Computed values

Compound  Space group  System  Method  Result
Ge2Mg3O6Zn  Pm, #6  on the lattice of Mg3Sn2ZnO6  rVV10  lowest ω_opt(Γ) (< 0 if imaginary) -215.0 cm⁻¹
B2Hf2InRu5  P4/mbm, #127  -  r²SCAN  λ at the reflectance dip 710 nm; R at the reflectance dip 42 %
InGa3  Cmcm  -  r²SCAN  per-atom electron population of the occupied Ga(4p) states 1.9; gallium 4p band centre (filled states only, Fermi level at zero) -3.99 eV
Cu2ZnIn2S5  C2221  -  r²SCAN  E_f -0.71 eV/atom
AgAuCl6Rb  P1, #1  -  r²SCAN+rVV10  effective hole mass 3° away from the [110] direction 5.6 m0
AlBe4  I4/m, #87  -  r²SCAN  magnetic moment 0.00 μB/atom
Au2F8Ni  C2, #5  -  r²SCAN+U+rVV10  Au–F nearest-neighbor distance 1.91 Å; Ni–F nearest-neighbor distance 1.98 Å
Al2GaIr2Ti3Zn  Amm2, #38  -  HSE06  cell volume per atom 15.0 Å³ per atom